Computed values

Crystal; Space group; System; Functional; Remark; Sommerfeld constant [mJ/(mol K²)]
PrTiGe; P4/nmm; -; PBEsol+DMFT; -; 12.618
monoclinic Ta2NiAs; P21/m, No. 11; -; PBEsol+DMFT; -; 4.808
tetragonal FeCoAl2; P4/mmm, No. 123; P4/mmm order with 67% unlike pairs; PBEsol+DMFT; -; 17.104
Mo2O3; R-3c; +1% uniaxial strain along [11-20]; PBEsol+DMFT; -; 1.175
orthorhombic Ni5Al3; Cmmm, No. 65; -; PBEsol+DMFT; -; 12.432
orthorhombic NaRuFeP2; F222, No. 22; I-4m2 order; PBEsol+DMFT; -; 10.595
cubic SrMnGa3; Pm-3m, No. 221; -; PBEsol+DMFT; -; 3.265
B19 MoPt; -; -; PBEsol+DMFT; -; 4.236
orthorhombic HfNb2TaC4; Pmm2, No. 25; -; PBEsol+DMFT; -; 7.120
HfIrSn; -; (110)-oriented film, about 9 Å thick, with Co for the outermost Ir; PBEsol+DMFT; -; 4.077
Fe2CoNi; F222; -; PBEsol+DMFT; -; 68.52
tetragonal VSnO4; I41md, No. 109; (110) surface, 4.6 Å film; PBEsol+DMFT; -; 6.240
cubic RhNi7; Fm-3m, No. 225; -; PBEsol+DMFT; -; 124.32
tetragonal Y3Co2Ni; P4/mmm, No. 123; (110) surface, 7.0 Å film; PBEsol+DMFT; -; 32.922
NbWB2; Amm2; -; PBEsol+DMFT; doubtful: differences from other cells or methods may come from unequal k-meshes, smearings or other settings; 3.928
cubic Co5Se8; F-43m, No. 216; -; PBEsol+DMFT; -; 30.51